Calculated properties

r²SCAN + SOC predicts that triclinic C12H14N2O (P-1) has a valence-band spin-splitting energy of 0.00 meV, a spin-splitting coefficient αVB of 0.00 eV Å, a conduction-electron spin splitting of 0.00 meV and a conduction-band spin-splitting coefficient α of 0.00 eV Å.
SevenNet-0 (machine-learned potential) gives tetragonal ZnRh5 (P4/mmm) (+2.4% biaxial strain in the (001) plane, other dimensions held) a softest optical mode frequency at q = 0 (negative if unstable) of 57.31 cm-1.
DFT-r2SCAN predicts that tetragonal Al6CuOs3(111) surface (P4/mmm) has a workfunction of 4.65 eV.
DFT-HSE06 predicts that tetragonal V2Ba2Se2OF2 (I4/mmm) (+1.5% uniaxial strain along [100], other dimensions held) (remark: not the ground state) has a computed band gap of 1.73 eV.
DFT-r2SCAN gives NaPO3 (P-1) an electron occupation of the 3p subshell per phosphorus atom of 1.2, an occupied P 3p band center relative to the valence band maximum of -5.30 eV, an electron occupation of the 2p subshell per oxygen atom of 5.1 and an occupied O 2p band center relative to the valence band maximum of -2.56 eV.
DFT-r2SCAN gives monoclinic KRbCs2Cl4 (P2/m) a max. Γ phonon freq. (computed cell) of 145.9 cm-1.
DFT-r2SCAN predicts that Mn21Ga2C6 (C2) has an avg. Bader charge (Mn) of 0.48 e, an avg. Bader charge (Ga) of -0.23 e and an avg. Bader charge (C) of -1.59 e.
r²SCAN+rVV10 predicts that β-ZrSi (Cmcm) has a N(E) within ~0.4 eV of EF of 0.316 states/eV per atom.
DFT-r2SCAN gives a neutral N-site vacancy in monoclinic KNO2 (Cm) (N-rich) an energy of formation with atoms fixed at their unrelaxed positions of 4.49 eV and a ΔM_tot of 1 μB.
DFT-r2SCAN predicts that tetragonal Os2ZrHfSb2 (P-4m2) has a net spin moment of 0.00 μB per atom.
DFT (LDA) predicts that the (100) surface of RuAl2 (Fddd) (10.6 Å film) (remark: doubtful: it includes the strain energy of another functional's geometry) has an E_surf of 2.64 J/m^2.
DFT-PBEsol gives rhombohedral CoFe3Si4 (R3) a lattice parameter along the a axis of 6.222 Å and a c-axis lattice parameter of 7.647 Å.
Hartree-Fock gives rhombohedral Mg4S3Te (R3m) a volume per atom of 26.3 Å3/atom.
r²SCAN+U predicts that trigonal IrFeZnO6 (P-31c) has a net spin moment of 0.00 μB per atom.
DFT-r2SCAN gives tetragonal Ta2EuO6 (P4/mmm) an electric field gradient Vzz at Eu of -1.26 ×10²¹ V/m², a europium electric field gradient (EFG) asymmetry parameter of 0.00, a magnitude of e²qQ/h at the Eu site of 27.4 MHz, a highest nuclear quadrupole resonance frequency of europium of 8.22 MHz, an electric field gradient Vzz at Ta of -1.38 ×10²¹ V/m² and a tantalum electric field gradient (EFG) asymmetry parameter of 0.00.
DFT-r2SCAN predicts that triclinic EuNaP3O9 (P-1) has a net spin moment of 0.50 μB per atom.
DFT-r2SCAN predicts that monoclinic Zn2CdAsI3 (Pm) has a r2SCAN gap without SOC of 1.90 eV.
DFT-r2SCAN gives orthorhombic Al5AuNiLa (Imm2) a compression modulus of 102 GPa.
DFT-r2SCAN predicts that trigonal BaZrP2O8 (P-3) has a volume per atom of 14.6 Å3/atom.
r²SCAN+rVV10 predicts that orthorhombic Ba11P10 (Immm) has an E_f of -1.25 eV atom⁻¹.
r²SCAN+rVV10 predicts that monoclinic MgB2F8 (C2/m) has an electron occupation of the 2p subshell per boron atom of 0.8, an occupied B 2p band center relative to the valence band maximum of -4.61 eV, an electron occupation of the 2p subshell per fluorine atom of 5.6 and an occupied F 2p band center relative to the valence band maximum of -2.28 eV.
DFT-r2SCAN gives hexagonal AlCu6Mn (P-6m2) a 11 component of the elastic stiffness tensor in Voigt notation of 219 GPa, a 12 component of the elastic stiffness tensor in Voigt notation of 136 GPa, a 13 component of the elastic stiffness tensor in Voigt notation of 79.2 GPa, a 33 component of the elastic stiffness tensor in Voigt notation of 275 GPa and a 44 component of the elastic stiffness tensor in Voigt notation of 42.7 GPa.
DFT-r2SCAN predicts that Ta3Bi13H4 (Pmma) has an E_f of 0.02 eV atom⁻¹.
r²SCAN+rVV10 predicts that Mn2CrSe6 (C2/m) (at 600 K) has a median velocity of phonons carrying heat along the worst-conducting direction of 1.3 km s⁻¹ and a median τph (heat carriers, lowest-κ direction) of 17 ps.